DFT results

* tetragonal Cs₂AlGaF₈ (I4/mmm, tetragonal): r2SCAN (remark: doubtful: the cell and its end members may not have kept one structure) enthalpy of mixing ΔH_mix from the P4/mmm end members CsAlF₄ and CsGaF₄ 0.777 meV atom⁻¹